Computed values

| Compound | Space group | Case | Functional | Remark | Result | measured |
|---|---|---|---|---|---|---|
| zirconium iridium arsenide ZrIrAs | #189 | (10-10) surface, 22.7 Å thick | r²SCAN | - | calculated VBM–CBM gap 0.00 eV | - |
| scandium hafnium boride ScHfB4 | #191 | (10-13) surface | r²SCAN | - | work function Φ 3.95 eV | - |
| Rb2MnInBr6 | Fm-3m | - | r2SCAN+U+rVV10 | - | EFG tensor eigenvalue Vzz for Rb 0.45 ×10²¹ V/m²; quadrupole asymmetry parameter for rubidium 0.00; absolute value of the nuclear quadrupole coupling constant of rubidium 1.45 MHz; highest NQR transition frequency for Rb 0.723 MHz; EFG tensor eigenvalue Vzz for In -0.79 ×10²¹ V/m²; quadrupole asymmetry parameter for indium 0.00 | - |
| intermetallic Sr2CaAg3Bi4 | #115 | - | r2SCAN+rVV10 | - | plasma frequency ωp 3.90 eV; RMS Fermi velocity 11.6 ×10⁵ m/s; bulk resistivity × electron mean free path 40.3 ×10⁻¹⁶ Ω m²; minimum plasma frequency 0.96 eV; largest intraband plasma frequency 4.73 eV; resistivity scaling figure of merit ρλ for the best axis 27.9 ×10⁻¹⁶ Ω m² | - |
| europium tantalum oxide EuTaO4 | #15 | - | r²SCAN | - | K/μ 2.10; longitudinal sound velocity 5.31 km/s; transverse acoustic velocity 2.87 km/s; mean sound velocity vm 3.20 km/s; TD 408 K; amorphous limit of the lattice thermal conductivity 1.1 W m-1 K-1 | - |
| intermetallic Ni4Au2Sn7(100) | #12 | 19.7 Å thick | vdW-DF3-opt1 | doubtful: it includes the strain energy of another functional's geometry | E_surf 1.02 J/m² | - |
| Sr2CaPd4Ge3 | P-4m2 | - | r²SCAN | - | bulk modulus B 77 GPa | - |
| Hf2SnC MAX phase | P63/mmc | - | r²SCAN | - | calculated density 11.69 g/cm³; decomposition energy ΔEd (compound minus competing phases) -24 meV per atom; cohesive energy 6.73 eV/atom; total density of states (TDOS) at EF 0.37 per eV per atom | density 11.8 g/cm³ |
| BiTa7O19 | P-6c2 | - | HSE06 | - | calculated Eg^dir 4.52 eV; calculated Eg (with SOC) 4.06 eV; calculated smallest direct gap including spin–orbit coupling (SOC) 4.06 eV | - |
| Sc5Ir6Al | Immm | - | r²SCAN | - | average net Bader charge per Sc atom 1.63 e; average net Bader charge per Ir atom -1.70 e; average net Bader charge per Al atom 2.02 e | - |
| MgZnV2O6 | Cm | - | r2SCAN+U | - | net magnetic moment μ 0.20 μ_B/atom | - |
| BaZnOSe | #63 | T = 300 K | r²SCAN | - | median mean free path of heat-carrying phonons 11 nm; median vg of heat-carrying phonons 2.1 km/s; median relaxation time τ of the heat carriers 5.2 ps | - |
| intermetallic LaCuZn | #189 | - | r²SCAN | - | formation enthalpy -0.26 eV/atom | - |
| copper gallium aluminum selenide Cu3GaAl2Se6 | #5 | - | r²SCAN | - | Eg (r2SCAN, 300 K) 1.00 eV | - |
| Na2Cu(SO4)2·6H2O | P21/c | - | r²SCAN | - | magnetic polarization J 0.039 T | - |
| Sc2Te2Se | #70 | - | r²SCAN | - | calculated VBM–CBM gap 0.46 eV | - |
| tungsten sulfide WS2 | #194 | migration of the indium interstitial, bulk 2H, charge state +1 | HSE06 | r2SCAN's barrier changed by -0.28 eV from the smaller supercell to the larger, so it may not be converged in the cell's size | barrier to migration along the (0 0 1) plane 1.44 eV | - |
| scheelite ZrGeO4 | - | T = 300 K | r²SCAN | - | κph 13 W m-1 K-1; monoisotopic lattice thermal conductivity 14 W m-1 K-1; polycrystalline lattice thermal conductivity (100 nm grain size) 8.8 W m-1 K-1; thermal diffusivity α (lattice only) 4.7 mm²/s; volumetric heat capacity at constant volume 2.83 MJ/(m³ K); heat-capacity-weighted phonon–phonon linewidth in per cent of frequency 1.1 | - |
| Fr4Br3Cl | Pm-3m | - | r2SCAN+rVV10 | - | average net Bader charge per Fr atom 0.85 e; average net Bader charge per Br atom -0.84 e; average net Bader charge per Cl atom -0.87 e | - |
| KSbTe2 | #227 | - | r²SCAN | - | bulk modulus B 31 GPa | - |
| rubidium barium actinium fluoride Rb2BaAcF8 | #119 | - | r²SCAN | - | formation enthalpy -3.49 eV/atom | - |
| U2Ni21B6 | Fm-3m | - | r²SCAN | - | rigidity modulus 73 GPa | - |
| InAl4N2As3 | R3m | - | PBEsol+D3(BJ) | - | DOS near EF (about ±0.2 eV) 0.090 states/eV per atom | - |
| BaSiO3 | P212121 | - | r²SCAN | - | volume 16.1 Å^3/atom | - |